First-principles data

Crystal  Theory  Cell volume (Z = 8) [Å³]  Volume per atom [Å³]
spinel MgIn2O4  DFT-r2SCAN  715.1  12.77